formula; symmetry; case; theory; remark; result
Ca₂Co₂SiN; No. 71; -0.5% isotropic strain within the (010) plane; PBEsol+DMFT; -; "largest paramagnetic-state d-shell local moment at long times 0.216 μ_B; largest instantaneous d-shell magnetic moment 1.404 μ_B; quasiparticle mass enhancement 1.420"
L12 AuNi₃; -; -; PBEsol+DMFT; -; "largest paramagnetic-state d-shell local moment at long times 0.398 μ_B; largest instantaneous d-shell magnetic moment 1.027 μ_B; quasiparticle mass enhancement 2.704"
TaNbZn₆; No. 123; -; PBEsol+DMFT; -; "largest paramagnetic-state d-shell local moment at long times 0.143 μ_B; largest instantaneous d-shell magnetic moment 1.769 μ_B; quasiparticle mass enhancement 1.066"
Ba₃NiO₄; No. 167; uniaxially strained by +1% along [0001]; PBEsol+DMFT; -; "largest paramagnetic-state d-shell local moment at long times 1.886 μ_B; largest instantaneous d-shell magnetic moment 1.930 μ_B"
Ni₂SnSb; No. 166; -; PBEsol+DMFT; -; "largest paramagnetic-state d-shell local moment at long times 0.062 μ_B; largest instantaneous d-shell magnetic moment 0.949 μ_B; quasiparticle mass enhancement 1.226"
HfCo2Ga; Fm-3m; -; PBEsol+DMFT; -; "largest paramagnetic-state d-shell local moment at long times 0.384 μ_B; largest instantaneous d-shell magnetic moment 1.424 μ_B; quasiparticle mass enhancement 1.732"
Ir₅Ni; No. 123; -2% isotropic strain within the (110) plane; PBEsol+DMFT; -; "largest paramagnetic-state d-shell local moment at long times 0.120 μ_B; largest instantaneous d-shell magnetic moment 1.060 μ_B; quasiparticle mass enhancement 1.092"
Ta3NbW2Pt2; Pmm2; -; PBEsol+DMFT; -; "largest paramagnetic-state d-shell local moment at long times 0.092 μ_B; largest instantaneous d-shell magnetic moment 1.727 μ_B; quasiparticle mass enhancement 1.020"
CuNb₂O₆ (100); No. 2; t_film = 3.6 Å; PBEsol+DMFT; not the ground state; "largest paramagnetic-state d-shell local moment at long times 0.840 μ_B; largest instantaneous d-shell magnetic moment 0.938 μ_B"
Hf₂Mn₄Al₃; No. 164; at the lattice parameters of Ti₂Mn₄Al₃; PBEsol+DMFT; -; "largest paramagnetic-state d-shell local moment at long times 1.022 μ_B; largest instantaneous d-shell magnetic moment 2.083 μ_B; quasiparticle mass enhancement 1.960"
RbRh₃O₆; No. 12; at the lattice parameters of RbCo₃O₆; PBEsol+DMFT; -; "largest paramagnetic-state d-shell local moment at long times 0.379 μ_B; largest instantaneous d-shell magnetic moment 1.307 μ_B; quasiparticle mass enhancement 1.383"
TiCoIrAl; No. 93; -; PBEsol+DMFT; -; "largest paramagnetic-state d-shell local moment at long times 0.630 μ_B; largest instantaneous d-shell magnetic moment 1.565 μ_B; quasiparticle mass enhancement 1.952"
TiScBr₆; No. 148; -; PBEsol+DMFT; -; "largest paramagnetic-state d-shell local moment at long times 1.005 μ_B; largest instantaneous d-shell magnetic moment 1.443 μ_B"
spinel MgV₂O₄; No. 227; -; PBEsol+DMFT; not the ground state; "largest paramagnetic-state d-shell local moment at long times 1.914 μ_B; largest instantaneous d-shell magnetic moment 2.139 μ_B"
Cu₂MoCl₆; No. 148; +1.5% isotropic strain within the (0001) plane; PBEsol+DMFT; -; "largest paramagnetic-state d-shell local moment at long times 2.186 μ_B; largest instantaneous d-shell magnetic moment 2.601 μ_B"
ScTiAl₆; No. 123; Cd(Al) defect (next to 8 Al, 2 Sc and 2 Ti), 1 out of 24; PBEsol+DMFT; -; "largest paramagnetic-state d-shell local moment at long times 0.153 μ_B; largest instantaneous d-shell magnetic moment 1.664 μ_B"
LaZrPd₂Ge₂; No. 164; -; PBEsol+DMFT; -; "largest paramagnetic-state d-shell local moment at long times 0.011 μ_B; largest instantaneous d-shell magnetic moment 0.787 μ_B; quasiparticle mass enhancement 1.010"
Hf₂VS₆; No. 148; under 1 GPa; PBEsol+DMFT; -; "largest paramagnetic-state d-shell local moment at long times 1.052 μ_B; largest instantaneous d-shell magnetic moment 1.911 μ_B; quasiparticle mass enhancement 1.950"
Ti₄CoAl₃ (010); No. 8; t_film = 4.5 Å; PBEsol+DMFT; -; "largest paramagnetic-state d-shell local moment at long times 1.178 μ_B; largest instantaneous d-shell magnetic moment 1.957 μ_B; quasiparticle mass enhancement 1.772"
Co₂GaAl; No. 123; -; PBEsol+DMFT; -; "largest paramagnetic-state d-shell local moment at long times 0.181 μ_B; largest instantaneous d-shell magnetic moment 1.343 μ_B; quasiparticle mass enhancement 1.443"
FeCoZn; No. 194; -; PBEsol+DMFT; -; "largest paramagnetic-state d-shell local moment at long times 2.273 μ_B; largest instantaneous d-shell magnetic moment 2.557 μ_B"
Cs2VI5Br; I4mm; -; PBEsol+DMFT; -; "largest paramagnetic-state d-shell local moment at long times 1.234 μ_B; largest instantaneous d-shell magnetic moment 1.851 μ_B; quasiparticle mass enhancement 3.446"
FeGaO4; I41md; +0.8% biaxial strain in the (001) plane; PBEsol+DMFT; -; "largest paramagnetic-state d-shell local moment at long times 2.856 μ_B; largest instantaneous d-shell magnetic moment 3.123 μ_B"
CoNi₃Cu₂In₂; No. 69; -; PBEsol+DMFT; -; "largest paramagnetic-state d-shell local moment at long times 0.961 μ_B; largest instantaneous d-shell magnetic moment 1.579 μ_B; quasiparticle mass enhancement 2.484"